{"compound": "Zr2Pb2C", "space_group": "P-3m1", "method": "r²SCAN+rVV10", "unit cell volume (5 atoms) [Å³]": 110.5}
{"compound": "ZrSe₃", "space_group": "P2₁/m", "method": "r²SCAN+rVV10", "unit-cell volume [Å³]": 192.6, "number of atoms in the cell": 8}